Calculated properties

## monoclinic C10H8N6O4Tl2 (P2_1/c)
r2SCAN+rVV10 results
electron density of states mass: 8.0 m_e
effective density of conduction states at 300 K: 5.7e+20 per cm³
distance to the next conduction band: 0.00 eV
hole mass: 14 m_e
hole density of states mass: 15 m_e
effective density of valence states at 300 K: 1.4e+21 per cm³

## CoAlCr4S8 (F-43m)
DFT (r2SCAN) results
field gradient Vzz (Co): -2.59 ×10²¹ V/m²
field gradient's asymmetry (Co): 0.00
quadrupole coupling size (Co): 26.3 MHz
highest NQR line (Co): 5.65 MHz
field gradient Vzz (Al): 0.23 ×10²¹ V/m²
field gradient's asymmetry (Al): 0.00

## VMo4Rh5 (Pmmm)
DFT (r2SCAN) results
colour CIELAB (L*): 85
colour CIELAB (a*): 0.00
colour CIELAB (b*): -1
colour CIELAB (C*): 1

## InGaAsSb (P3m1)
WC results
volume: 28.5 Å³ per atom

## tetragonal ordered In0.6Al0.4P (I-4m2)
PBEsol+D3(BJ) results
volume: 22.7 Å³ per atom

## SrBiO(AsO4) (P-1), at 300 K
DFT (r2SCAN) results
lattice thermal conductivity: 2.9 W/(m K)
isotopically pure lattice thermal conductivity: 2.9 W/(m K)
lattice thermal conductivity in 100 nm grains: 2.2 W/(m K)
lattice thermal diffusivity: 1.4 mm²/s
isochoric heat capacity: 2.05 MJ/(m³ K)
heat capacity weighted anharmonic linewidth percent of frequency: 2.9

## hexagonal Pd3Cu intermetallic (P6_3/mmc), (0001)-oriented surface, 8.9 Å thick film
DFT-LDA results
density of states within about 0.2 eV of the Fermi level: 1.207 states/eV per atom

## Cs2TlBr3 (C2/m)
r2SCAN+rVV10 results
energy above hull: 49 meV/atom
cohesive energy: 3.03 eV/atom
density: 4.57 g/cm³
formation energy with spin-orbit coupling: -1.612 eV/atom

## rhombohedral yttrium magnesium tin oxide Y2MgSnO6 (R3)
DFT (r2SCAN) results
remark: signs depend on the cell's orientation
piezoelectric stress coefficient (e11): -0.01 C/m²
piezoelectric stress coefficient (e14): 0.05 C/m²
piezoelectric stress coefficient (e15): 0.29 C/m²
piezoelectric stress coefficient (e22): -0.08 C/m²
piezoelectric stress coefficient (e31): 0.66 C/m²
piezoelectric stress coefficient (e33): 1.96 C/m²

## HfCo8 (I4/mmm), no spin
DFT (PBEsol) results
volume: 10.9 Å³ per atom

## orthorhombic TiTaVIr intermetallic (Pmmm)
DFT (r2SCAN) results
calculated band gap: 0.00 eV

## CrB-type ScSi (Cmcm), Sc and Si on each other's sites, charge: 0
DFT (r2SCAN) results
remark: ends as another defect, in which an exchanged atom lies far from the site that it was given
energy to exchange two nearby atoms: 4.83 eV

## monoclinic ordered MgSiAs0.5P1.5 (C2), Pm dopant on a Mg site, at the allowed chemical potentials that minimize its formation energy
r2SCAN with HSE06 band edges results
formation energy with Fermi level in mid gap: 1.76 eV

## rhombohedral calcium cobalt oxide Ca4CoO6 (R-3c)
r2SCAN+U results
energy above hull: 20 meV/atom
density: 3.95 g/cm³

## MgHgZn2Se2S2 (Cm)
optB86b-vdW results
calculated smallest direct gap: 0.925 eV

## trigonal In2CH2 (P-3m1)
RPA@r2SCAN results
energy of formation: 0.65 eV per atom

## hexagonal rubidium scandium selenide RbScSe2 (P6_3/mmc)
r2SCAN+rVV10 results
energy above hull: 0.0 meV/atom
cohesive energy: 4.48 eV/atom
density: 4.42 g/cm³

## monoclinic GaCuSeS (Cc), temperature: 300
DFT (r2SCAN) results
lattice thermal conductivity in its best direction at 300 K by the Boltzmann equation in r2SCAN: 8.60 W/(m K)
mean lattice thermal conductivity with one isotope of each element at 300 K by the Boltzmann equation in r2SCAN: 7.79 W/(m K)
share of the heat-carrying phonons' scattering that is by four-phonon collisions at 300 K by the Boltzmann equation in r2SCAN: 11.0 %
free path beyond which half of the heat is carried at 300 K by the Boltzmann equation in r2SCAN: 167.3 nm
lattice thermal conductivity along a at 300 K by the Boltzmann equation in r2SCAN: 7.79 W/(m K)
lattice thermal conductivity along b at 300 K by the Boltzmann equation in r2SCAN: 6.95 W/(m K)

## tetragonal europium iridium germanide EuIrGe3 (I4mm), Mössbauer hyperfine parameters of 193Ir
DFT (r2SCAN) results
isomer shift against Ir metal (Ir): 0.20 mm/s

## C8H14MgN4O8 (P21/c)
r2SCAN+rVV10 shifted to the HSE06 gap results
onset of direct absorption at 1 per μm: 5.06 eV
calculated onset above band gap: 0.06 eV
onset of direct absorption at 10 per μm: 5.06 eV
direct absorption at 589 nm: 0.00 per μm
efficiency of an ideal solar cell 0.5 μm thick by direct absorption: 0.0 %

## orthorhombic dicalcium plumbide (Ca2Pb) (Pnma), temperature: 600, carriers: electrons, doping: 19
DFT (r2SCAN) results
electronic permittivity, as AMSET was given it: 15.8
static permittivity, as AMSET was given it: 25.5
polar phonon's effective energy: 17 meV
longitudinal modulus, as AMSET was given it: 55 GPa

## monoclinic TeSe2O6 (P2_1/c), CB electrons
r2SCAN + spin-orbit coupling results
Seebeck coefficient at 900 K (doping 1e+18 per cm³): -648 μV/K
Seebeck coefficient at 900 K (doping 1e+19 per cm³): -452 μV/K
Seebeck coefficient at 900 K (doping 1e+20 per cm³): -267 μV/K
Seebeck coefficient at 900 K (doping 1e+21 per cm³): -124 μV/K

## Pb(111) on Mo2C(110) (ζ-Fe2N structure)
r2SCAN+rVV10 results
work of separation: 2.24 J/m²
work of adhesion (at most twice the metal's surface energy): 0.93 J/m²
contact angle: 0 degrees
spacing: 1.91 Å

## half-Heusler hafnium nickel stannide (F-43m), vacant Ni site, at the allowed chemical potentials that minimize its formation energy
r2SCAN with HSE06 band edges results
formation energy with Fermi level in mid gap: 1.17 eV